HgMg2SeTe2 (I-4m2, tetragonal) was studied in DFT-PBE, where its volume of the conventional unit cell (12 atoms) equals 389.8 Å³.
Tl3Rh2NpSe6 (C2/m) was studied in DFT-r2SCAN, where its volume of the unit cell (24 atoms) equals 594.7 Å³.